Calculated properties

ordered Y2Co2In0.5Ga0.5 [C2] by PBEsol+DMFT → γel 16.630 mJ/(mol K²)
Co8In [I4/mmm] by PBEsol+DMFT → γel 152.64 mJ/(mol K²)
Nb6TaZr [Amm2], +2.4% shear, axes [001] and [010] by PBEsol+DMFT → γel 32.088 mJ/(mol K²)
CaPdNiP2 [I-4m2], +2.4% uniaxial strain along [001] by PBEsol+DMFT → γel 6.345 mJ/(mol K²)